At the r2SCAN+SOC level, electron transport in LaCuSn (No. 194) (remark: The undoped crystal's own electrons and holes change the coefficient by 10 μV/K or more up to 10²¹ per cm³ at 300 K, up to 10²¹ at 600 K and up to 10²¹ at 900 K, and the second set's often at heavier doping and lower temperature too. Those values hang on the overlap, and on giving electrons and holes the same relaxation time. r2SCAN can close a real gap. HSE06 gives these bands no gap) shows a Seebeck coefficient S at T = 600 K and doping concentration 1e+18 cm⁻³ of -20 μV K⁻¹, a Seebeck coefficient S at T = 600 K and doping concentration 1e+19 cm⁻³ of -20 μV K⁻¹, a Seebeck coefficient S at T = 600 K and doping concentration 1e+20 cm⁻³ of -21 μV K⁻¹ and a Seebeck coefficient S at T = 600 K and doping concentration 1e+21 cm⁻³ of -27 μV K⁻¹. At the r2SCAN+SOC level, holes in Ag2Te2O7 (Imma) (remark: The undoped crystal's own electrons and holes change the coefficient by 10 μV/K or more up to 10²¹ per cm³ at 300 K, up to 10²¹ at 600 K and up to 10²¹ at 900 K, and the second set's often at heavier doping and lower temperature too. Those values, of which some even have their sign reversed, hang on the overlap, and on giving electrons and holes the same relaxation time. r2SCAN can close a real gap. HSE06 gives these bands a gap of 0.65 eV; The holes are so heavy that they may hop rather than move in bands, which the calculation assumes) shows a Seebeck coefficient S at T = 600 K and doping concentration 1e+18 cm⁻³ of -81 μV K⁻¹, a Seebeck coefficient S at T = 600 K and doping concentration 1e+19 cm⁻³ of -81 μV K⁻¹, a Seebeck coefficient S at T = 600 K and doping concentration 1e+20 cm⁻³ of -79 μV K⁻¹ and a Seebeck coefficient S at T = 600 K and doping concentration 1e+21 cm⁻³ of -25 μV K⁻¹. At the HSE06+SOC level, electron transport in Mg3TiO2(BO3)2 (No. 26) shows a Seebeck coefficient S at T = 600 K and doping concentration 1e+18 cm⁻³ of -743 μV K⁻¹, a Seebeck coefficient S at T = 600 K and doping concentration 1e+19 cm⁻³ of -545 μV K⁻¹, a Seebeck coefficient S at T = 600 K and doping concentration 1e+20 cm⁻³ of -346 μV K⁻¹ and a Seebeck coefficient S at T = 600 K and doping concentration 1e+21 cm⁻³ of -144 μV K⁻¹. According to HSE06+SOC, holes in SrGaSn (No. 194) has a Seebeck coefficient S at T = 600 K and doping concentration 1e+18 cm⁻³ of -15 μV K⁻¹, a Seebeck coefficient S at T = 600 K and doping concentration 1e+19 cm⁻³ of -15 μV K⁻¹, a Seebeck coefficient S at T = 600 K and doping concentration 1e+20 cm⁻³ of -15 μV K⁻¹ and a Seebeck coefficient S at T = 600 K and doping concentration 1e+21 cm⁻³ of -4 μV K⁻¹.